DFT results

We ran DFT (PBE) on the (100) surface of CuS2 (copper disulphide) [Pnnm, No. 58] (11.8 Å thick film) and found that its surface formation energy is 0.40 J/m².
When delafossite AgInO2 [R-3m] (+4.5% biaxial strain in the (0001) plane, other dimensions held) is calculated with vdW-DF-cx, the strain-induced change in total energy is 39.09 meV per atom and the average in-plane stress (tensile positive) is 8.340 GPa.